Computed values

MgZnS2 (space group I-42d) | r2SCAN meta-GGA | unit cell volume: 337.4 Å³ | number of formula units Z: 4
CuTa2 (space group I4/mcm) | r2SCAN meta-GGA | unit cell volume: 190.2 Å³ | number of formula units Z: 4